First-principles data

r2SCAN+rVV10 gives La₆GeP₂Te₃ (space group C2/m, No. 12) an interband ε_2 at 0.5 eV of 2.9, an interband ε_2 at 0.75 eV of 2.2, an interband ε_2 at 1 eV of 3.7, an interband ε_2 at 1.25 eV of 5.0, an interband ε_2 at 1.5 eV of 5.6 and an interband ε_2 at 2 eV of 3.7.

r2SCAN + spin-orbit coupling gives InSbSe (space group Cm) an intrinsic electrical conductivity in the most conductive direction divided by the relaxation time at 600 K of 6e-05 ×10¹⁸ per Ω m s, an intrinsic electrical conductivity in the most conductive direction divided by the relaxation time at 900 K of 0.0048 ×10¹⁸ per Ω m s, a second-largest eigenvalue of the σ/τ tensor at zero doping and 600 K of 3.7e-05 ×10¹⁸ per Ω m s, a second-largest eigenvalue of the σ/τ tensor at zero doping and 900 K of 0.0035 ×10¹⁸ per Ω m s, an undoped σ/τ along the least conducting axis at 600 K of 3.7e-05 ×10¹⁸ per Ω m s and an undoped σ/τ along the least conducting axis at 900 K of 0.0033 ×10¹⁸ per Ω m s.

r2SCAN meta-GGA predicts that TiIrPdGa (space group I4̄m2, No. 119) has an electric field gradient (EFG) V_zz at titanium nuclei of -1.14 ×10²¹ V/m², a η_Q(Ti) of 0.00, an abs(C_Q) for Ti of 6.78 MHz, a Ti NQR frequency ν_NQR (highest line) of 1.45 MHz and a η_Q(Pd) of 0.00.

r2SCAN meta-GGA predicts that ErCdNpO6 (space group P42nm) has a volume per atom of 14.2 Å^3/atom.

r2SCAN+rVV10 predicts that 38.9Ta₂O₅·61.1ZrO₂ glass (remark: a learned potential made the glass) has a ρ of 7.058 g cm⁻³, a Young's modulus of elasticity of 113.330 GPa, a ⟨CN_cation⟩ of 6.169, an average distance between bonded atoms of 2.052 Å and an E_form of -3.290 eV atom⁻¹.

DFT (PBEsol) predicts that BaAgBi (space group P-6m2) (on the lattice of BaAgSb) has an average DOS within approximately ±0.2 eV of the Fermi level of 0.271 states/eV per atom and a Fermi-surface average of v_F of 2.450 10⁵ m/s.

r2SCAN+D3(BJ) predicts that C₈H₆Se₂ (space group P2₁/c, No. 14) has a computed smallest direct gap of 2.588 eV.

r2SCAN meta-GGA predicts that MgZnSeS (space group R3m) has a S c-axis RMS displacement at 298 K of 0.103 Å and an rms thermal displacement of S atoms normal to the c axis at 298 K of 0.105 Å.

PET-OMat-S (machine-learned potential) gives TiPdS2 (space group R-3m) a volume per atom of 18.3 Å^3/atom.

DFT (PBEsol) predicts that Rb2LiScH6 (space group Fm-3m) has a bulk modulus K of 24 GPa.

r2SCAN meta-GGA predicts that TiAgAu₂ (space group P4/mmm, No. 123) has a worst-axis ρ_0λ of 12.6 ×10⁻¹⁶ Ω m² and a transport spin polarisation of -3 %.

r2SCAN meta-GGA gives Sc2Ga2Te (space group R-3m) a density of states at the Fermi energy including spin-orbit interaction of 0.16 per eV per atom.

r2SCAN meta-GGA predicts that TaNbRuPt (space group Pmmm, No. 47) has a Drude plasma frequency of 7.04 eV, a √⟨v_F²⟩ of 6.32 ×10⁵ m/s, an electrical resistivity times electron MFP of 6.59 ×10⁻¹⁶ Ω m², a smallest principal plasma frequency of 6.81 eV, a max. plasma freq. of 7.26 eV and a ρλ product along the best axis of 6.38 ×10⁻¹⁶ Ω m².

r2SCAN shifted to the HSE06 gap predicts that β-LaS₂ has a n(0) of 2.70, an ε_inf of 7.27, a RI at 589 nm of 2.93, a long-wavelength birefringence of 0.239, a Δn at 589 nm of 0.372 and an absorption threshold for vertical transitions at α = 1 μm⁻¹ of 2.81 eV.

r2SCAN shifted to the HSE06 gap predicts that Li₂PuAsN (space group I4/mcm, No. 140) has a computed excess of the optical onset over the energy gap of 0.04 eV, an absorption threshold for vertical transitions at α = 10 μm⁻¹ of 1.27 eV, a linear absorption coefficient (direct transitions, 589 nm) of 23 per μm and a maximum theoretical PV efficiency for a 0.5-micrometer-thick absorber (direct absorption only) of 23.3 %.

r2SCAN+rVV10 with HSE06 band edges predicts that silicon on the gallium site (Si_Ga) in ordered GaSb₀.₂₅As₀.₇₅ (space group P4̄3m, No. 215) (growth conditions most conducive to defect formation) has a formation energy with the Fermi level at midgap of 0.53 eV.

r2SCAN meta-GGA predicts that YSc₂Fe (space group P2₁/m, No. 11) has a number of electrons in occupied 4d states per Y atom of 2.3, an occupied Y 4d band centre relative to E_F of -1.37 eV, a number of electrons in occupied 3d states per Sc atom of 1.8, an occupied Sc 3d band centre relative to E_F of -1.22 eV, a number of electrons in occupied 3d states per Fe atom of 6.9 and an occupied Fe 3d band centre relative to E_F of -2.20 eV.

HSE06 hybrid DFT gives the (100) facet of Ni₂AuZn (space group Pmmn, No. 59) (slab thickness = 10.6 Å) (remark: doubtful: it includes the strain energy of another functional's geometry) a γ_surf of 1.39 J/m².

r2SCAN + spin-orbit coupling predicts that conduction-band electrons in sodalite-type Ca₄Al₆O₁₂Te has a largest ratio of power factor to scattering time at 300 K of 2.6 ×10¹⁰ W/(m K² s), a largest ratio of power factor to scattering time at 600 K of 7.2 ×10¹⁰ W/(m K² s) and a largest ratio of power factor to scattering time at 900 K of 13 ×10¹⁰ W/(m K² s).

CHGNet 0.3.0 (machine-learned potential) gives HfNbSi₂O₇ (space group C2, No. 5) (remark: doubtful: it relaxed to a cell whose proportions differ from the given one's by over 8%; without LO-TO splitting) a highest phonon wavenumber at q = 0 (without LO–TO splitting) of 1058 cm⁻¹.

HSE06 hybrid DFT predicts that the fluorine–hydrogen complex (Fᵢ–Hᵢ) in InGaZnO₄ (space group P2/m, No. 10) (alloy in an ordered configuration) (remark: F_i can rearrange into a lower defect) has a pair binding energy for (Fᵢ–Hᵢ)⁺ from Fᵢ⁰ + Hᵢ⁺ (energy cost of separating the pair) of 0.41 eV and a pair binding energy for (Fᵢ–Hᵢ)⁰ from Fᵢ⁻ + Hᵢ⁺ (energy cost of separating the pair) of 0.76 eV.

r2SCAN meta-GGA predicts that CsLiAmO₃ (space group Cmcm, No. 63) has an unsigned on-site spin magnetic moment (Am, w/ SOC) of 4.55 μB and a total spin moment M_spin with spin–orbit coupling (SOC) of 4.84 μB per formula unit.

r2SCAN with HSE06's shift gives Ge₄₁Sb₇Se₂₈S₂₄ glass (remark: a learned potential made the glass) a refractive index at a wavelength of 1550 nm of 3.242.

r2SCAN+rVV10 with HSE06 band edges predicts that cubic Pd(111)/trigonal Mg₃Sb₂(101̄1) (remark: this method failed a lab check: a barrier's change between two metals on one substrate) has a φ_Bn of 0.0886 eV and a φ_Bp of 0.429 eV.

r2SCAN meta-GGA predicts that CsBiMnSe₃ (space group Cmcm, No. 63) has a Néel temperature of 32 K, a mean-field critical temperature of 153 K, a Curie–Weiss temperature of -187 K, a bandwidth of spin-wave excitations of 17 meV and a maximum spin-wave velocity of 11 km/s.

GW (G₀W₀@r2SCAN) predicts that MgSO4·5H2O (space group P-1) has a computed smallest direct band-gap energy E_g,dir of 9.48 eV, a renormalisation factor Z at the valence-band maximum of 0.82 and a quasiparticle residue at the bottom of the conduction band of 0.88.

HSE06 hybrid DFT gives ZrPtZn (space group P6̄2m, No. 189) an average DOS within approximately ±0.2 eV of the Fermi level of 0.493 states/eV per atom.

r2SCAN meta-GGA gives PbBi₂Ta₂O₉ (space group Cmcm, No. 63) an effective mass of electrons of 0.52 m0.

r2SCAN meta-GGA gives K₂NaInF₆ (space group I4/m, No. 87) a formation enthalpy of -3.00 eV atom⁻¹.

HSE06 hybrid DFT predicts that the (112) facet of scheelite-type YTaO₄ (outermost layer O, subsurface 2 O, from the bulk band edges) has an E_vac − E_CBM of 2.50 eV.

HSEsol gives antiperovskite Sc₃InN (space group Pm3̄m, No. 221) an average DOS within approximately ±0.2 eV of the Fermi level of 0.385 states/eV per atom.

r2SCAN meta-GGA gives Na₄GaIr₃S₈ (space group R3̄m, No. 166) a ΔE_hull of 23 meV/atom, an E_coh of 4.17 eV atom⁻¹, a mass density of 5.75 g cm⁻³ and a spin-orbit-corrected formation energy per atom of -0.911 eV atom⁻¹.